Simulation summary

- CdSnAs (P63mc, #186): r2SCAN+rVV10 volume of the unit cell 343.7 Å³, number of formula units Z 4
- KCrF3 (C2/m, #12): GGA-PBE volume of the unit cell 303.7 Å³, number of formula units Z 4
- BaCu2S2 (I4/mmm): PW91 volume of the unit cell 195.9 Å³, number of formula units Z 2
- LaDyO3 (Pnma, #62): r2SCAN+rVV10 volume of the unit cell (20 atoms) 302.6 Å³
- NbTiN2 (R3m, #160): PET-MAD-S 1.6 (machine-learned potential) volume of the unit cell (hexagonal axes) 150.7 Å³, number of formula units Z 3, volume per atom 12.56 Å³
- Nb2Sb4O11 (P-1): r²SCAN volume of the unit cell 507.3 Å³, number of atoms in the cell 34
- SrCu2GaSn (Imm2, #44): GGA-PBEsol volume of the unit cell 198.5 Å³, number of formula units Z 2
- rutile GeO2 (P42/mnm, #136): r²SCAN volume of the unit cell 55.84 Å³, number of formula units Z 2
- L12 AuCu3: r²SCAN volume of the unit cell (4 atoms) 52.24 Å³
- GeZrO4 (R-3m): GGA-PBEsol volume of the unit cell (hexagonal axes) 360.5 Å³, number of formula units Z 6
- TlPaF6 (R-3m, #166): r²SCAN volume of the unit cell (hexagonal axes, 24 atoms) 448.3 Å³
- V4TiC5 (R-3m, #166): GGA-PBEsol volume of the unit cell (hexagonal axes) 268.1 Å³, number of atoms in the cell 30
- GaI (Pnma, #62): r2SCAN+rVV10 volume of the unit cell (Z = 4) 250.8 Å³
- Mn6SiGe2 (P-62m, #189): MACE-MPA-0 (machine-learned potential) (remark: doubtful: it relaxed to a cell whose proportions differ from the given one's by over 8%) volume of the unit cell 117.4 Å³, number of formula units Z 1
- B16C9N13 (P-3, #147): r²SCAN volume of the unit cell 734.9 Å³, number of formula units Z 2
- ThPd2Si2 (I4/mmm, #139): r²SCAN volume of the unit cell 178.4 Å³, number of formula units Z 2, volume per atom 17.84 Å³
- Ba2CuS3 (Immm, #71): r2SCAN+SOC volume of the unit cell 323.3 Å³, number of formula units Z 2
- TiRh (Pmma, #51): r²SCAN volume of the unit cell (Z = 6) 176.6 Å³, volume per atom 14.71 Å³
- bcc Fe (Im-3m): GGA-PBE volume of the unit cell 22.69 Å³, number of atoms in the cell 2
- orthorhombic tridymite (SiO2) (C2221, #20): MACE-MPA-0 (machine-learned potential) volume of the unit cell (Z = 8) 379.2 Å³
- ScBi2GaO6 (R3, #146): GGA-PBE volume of the unit cell (hexagonal axes, Z = 3) 402.0 Å³, volume per atom 13.40 Å³
- VO2 (P21): r2SCAN+U volume of the unit cell (Z = 6) 175.7 Å³
- MgCd2Hg2Te5 (I-4m2): GGA-PBEsol volume of the unit cell (20 atoms) 682.9 Å³
- Al5InGa2P2As6 (Pm, #6): GFN1-xTB (tight binding) volume of the unit cell 358.6 Å³, number of formula units Z 1, volume per atom 22.41 Å³
- Sn2SSe (R-3m, #166): LDA volume of the unit cell (hexagonal axes) 290.8 Å³, number of formula units Z 3, volume per atom 24.23 Å³
- TlRbLi2Te2 (P4mm, #99): MACE-MPA-0 (machine-learned potential) volume of the unit cell (6 atoms) 192.9 Å³, volume per atom 32.15 Å³
- CuIn (Pm-3m, #221): GGA-PBE volume of the unit cell (Z = 1) 35.80 Å³
- Bi-I: GGA-PBEsol volume of the unit cell (hexagonal axes) 206.6 Å³, number of atoms in the cell 6
- Ga15SbAs16 (I-43m, #217): r²SCAN volume of the unit cell 1500 Å³, number of formula units Z 2
- Sn2Si3C4Ge (R3m, #160): optB88-vdW volume of the unit cell (hexagonal axes) 447.9 Å³, number of formula units Z 3
- YCuMg14O16 (P4/mmm, #123): r²SCAN volume of the unit cell (Z = 1) 314.6 Å³
- LaAg4 (I4/mmm, #139): GGA-PBEsol volume of the unit cell 210.2 Å³, number of atoms in the cell 10